According to HSE06, tetragonal MnCr2CuN (P4/mmm) has a lowest optical phonon frequency at Γ (imaginary shown as negative) of 120.7 cm⁻¹.

At the PBEsol level, rhombohedral Sn2GeSi (R3m) shows a lowest optical phonon frequency at Γ (imaginary shown as negative) of 45.29 cm⁻¹.

At the r²SCAN level, Ir7Pd2 (P-62m) shows a lowest optical phonon frequency at Γ (imaginary shown as negative) of 76.70 cm⁻¹.

At the PBEsol level, triclinic KVOBr3Cl (P1) (+1.5% (001) biaxial strain) shows a lowest optical phonon frequency at Γ (imaginary shown as negative) of 50.81 cm⁻¹.

According to SevenNet-0 (machine-learned potential), ZrTa2W3 (P4/mmm) has a lowest optical phonon frequency at Γ (imaginary shown as negative) of 62.16 cm⁻¹.

According to HSE06, rhombohedral Rb3Al2GaBi3H3 (R3) ([1-100] axis strained uniaxially by +3%) has a lowest optical phonon frequency at Γ (imaginary shown as negative) of 45.78 cm⁻¹.

According to rVV10, trigonal TaWSe3Te (P3m1) (+1.5% (0001) biaxial strain) has a lowest optical phonon frequency at Γ (imaginary shown as negative) of 17.91 cm⁻¹.

At the PET-OMat-S (machine-learned potential) level, rhombohedral LuScB2O6 (R-3) ([0001] axis strained uniaxially by +0.5%) shows a lowest optical phonon frequency at Γ (imaginary shown as negative) of 135.1 cm⁻¹.

At the r2SCAN+D3(BJ) level, rhombohedral Sc2Sb2S3Te3 (R-3m) shows a lowest optical phonon frequency at Γ (imaginary shown as negative) of 17.53 cm⁻¹.

At the LDA level, delafossite copper gallium oxide (+1% (10-10) biaxial strain) shows a lowest optical phonon frequency at Γ (imaginary shown as negative) of 133.3 cm⁻¹.

At the r²SCAN level, monoclinic Zn5S3Te2 (C2) (uniaxial strain ∥ [010]: +3%, transverse dimensions constant) shows a lowest optical phonon frequency at Γ (imaginary shown as negative) of 76.05 cm⁻¹.

At the HSE06 level, tetragonal HfFeGa5 (P4/mmm) ([100] axis strained uniaxially by -3.6%) shows a lowest optical phonon frequency at Γ (imaginary shown as negative) of 97.97 cm⁻¹.

According to SevenNet-l3i5 (machine-learned potential), Ta3Nb2CN4 (P3m1) has a lowest optical phonon frequency at Γ (imaginary shown as negative) of 71.36 cm⁻¹.

At the r²SCAN level, hR24-tungsten triboride (R-3m) shows a lowest optical phonon frequency at Γ (imaginary shown as negative) of 189.8 cm⁻¹.

At the PET-MAD-S 1.6+D3(BJ) (machine-learned potential) level, alpha-mercuric sulfide (+1.6% biaxial strain parallel to (11-20), zero out-of-plane strain) shows a lowest optical phonon frequency at Γ (imaginary shown as negative) of 36.26 cm⁻¹.

At the PBEsol level, rhombohedral Cd4ZnSTe4 (R3m) (-1% (11-20) biaxial strain) shows a lowest optical phonon frequency at Γ (imaginary shown as negative) of 20.94 cm⁻¹.

According to PBEsol0, trigonal InMnGaF6 (P312) has a lowest optical phonon frequency at Γ (imaginary shown as negative) of 52.21 cm⁻¹.

According to r²SCAN, rhombohedral LaZnPO (R-3m) has a lowest optical phonon frequency at Γ (imaginary shown as negative) of 73.20 cm⁻¹.

According to HSE06, tetragonal MgCoGe (P4/nmm) has a lowest optical phonon frequency at Γ (imaginary shown as negative) of 149.5 cm⁻¹.

According to rev-vdW-DF2, rhombohedral MgAl2Te4 (R-3m) has a lowest optical phonon frequency at Γ (imaginary shown as negative) of 28.81 cm⁻¹.

According to HSE06, cubic Ni3AgN (Pm-3m) (-3% (001) biaxial strain) has a lowest optical phonon frequency at Γ (imaginary shown as negative) of 146.0 cm⁻¹.

At the PBEsol level, hexagonal Ta4Cr3 (P6/mmm) (uniaxial strain ∥ [0001]: +3.6%, transverse dimensions constant) shows a lowest optical phonon frequency at Γ (imaginary shown as negative) of 101.9 cm⁻¹.

According to SevenNet-l3i5 (machine-learned potential), Al4NiZn3 (P4/mmm) has a lowest optical phonon frequency at Γ (imaginary shown as negative) of 21.73 cm⁻¹.

According to r²SCAN, rhombohedral Ti2InN (R-3m) has a lowest optical phonon frequency at Γ (imaginary shown as negative) of 105.2 cm⁻¹.

According to PBEsol, monoclinic CaCdZnTe2Se (C2) has a lowest optical phonon frequency at Γ (imaginary shown as negative) of 21.96 cm⁻¹.

At the BEEF-vdW level, A15 Mo3Ir (at 7.5 GPa) shows a lowest optical phonon frequency at Γ (imaginary shown as negative) of 88.56 cm⁻¹.

At the HSE06 level, monoclinic Ga5P4Sb (Cm) shows a lowest optical phonon frequency at Γ (imaginary shown as negative) of 65.12 cm⁻¹.

According to MACE-MPA-0+D3(BJ) (machine-learned potential), tetragonal CeNI (P4/nmm) has a lowest optical phonon frequency at Γ (imaginary shown as negative) of 57.21 cm⁻¹.

At the CHGNet 0.3.0 (machine-learned potential) level, monoclinic Ru2Co2Ni (P2/m) (-3% (001) biaxial strain) shows a lowest optical phonon frequency at Γ (imaginary shown as negative) of 47.15 cm⁻¹.

At the r²SCAN level, AgCu2SbSe4 (I-42m) shows a lowest optical phonon frequency at Γ (imaginary shown as negative) of 30.35 cm⁻¹, a directionally averaged lattice thermal conductivity κL at room temperature of 1.387 W/m·K, a κL perpendicular to c at room temperature of 1.512 W/m·K, a c-axis phonon thermal conductivity κph at room temperature of 1.135 W/m·K and a direction-averaged lattice contribution to the thermal conductivity at room temperature with every element isotopically pure of 1.389 W/m·K.

According to PET-OMAD-S (machine-learned potential), rhombohedral CdAlAsS (R3m) (lattice parameters set to CdGaAsS values) has a lowest optical phonon frequency at Γ (imaginary shown as negative) of 52.46 cm⁻¹.

According to optB88-vdW, tetragonal PbSnS2 (P4/mmm) has a lowest optical phonon frequency at Γ (imaginary shown as negative) of -89.23 cm⁻¹.